Task: estimate the DFT (r2SCAN) result for amorphous zirconium-niobium-tantalum (50 at.% Zr, 29 at.% Nb and 21 at.% Ta) (remark: a learned potential made the glass; some cells are partly ordered; this method failed its lab check).
Answer: total thermal conductivity κ_tot at 600 K 12.2 W/m-K

Q: What does r2SCAN+rVV10 with HSE06 band edges give for interstitial Mg in LaMg3Bi3 (space group R-3) (in the growth that favours it most) (remark: further charges may be stable)?
A: The formation energy in the +2 charge state with the Fermi level at the valence band maximum is -0.92 eV, the formation energy in the +1 charge state with the Fermi level at the valence band maximum is 0.07 eV and the formation energy in the 0 charge state with the Fermi level at the valence band maximum is 1.09 eV.

Q: What does hybrid DFT (HSE06) give for wurtzite MgS (space group P63mc)?
A: The calculated smallest direct gap is 4.547 eV.

Task: estimate the hybrid DFT (HSE06) result for the (100) surface of ZnSO4 (space group Pnma) (ending in O over S and 3 O, from the bulk band edges).
Answer: surface ionization potential (IP) 10.9 eV

Task: estimate the r2SCAN+U result for NaNb2WO8 (sodium niobium tungsten oxide) (space group P-1, #2).
Answer: unsigned on-site spin magnetic moment (W, w/ SOC) 0.37 μ_B

Q: What does hybrid DFT (HSE06) give for ordered Ga0.4Sc0.6N (space group C2/m, #12)?
A: The calculated smallest direct gap is 2.652 eV.

Task: estimate the HSE06+D3 result for BiAuO3 (bismuth gold oxide) (space group Pnma, #62).
Answer: ΔE_f -0.5 eV per atom

Q: What does DFT (r2SCAN) give for intermetallic BaPdIn6 (space group P4/mmm, #123)?
A: The ΔE_f is -0.5 eV per atom.